First-principles data

Formula	Symmetry	Theory	ΔHf [eV/atom]
tetragonal Sc₅Ni₂Ru	I4/mcm, no. 140	r²SCAN	-0.41
orthorhombic UIrSi	Pnma, no. 62	r²SCAN	-0.85
K2AgMnCl6	C2/m	r2SCAN+U+rVV10	-1.58
tetragonal NbCu₃Zn₂	P4/mmm, no. 123	r²SCAN	-0.06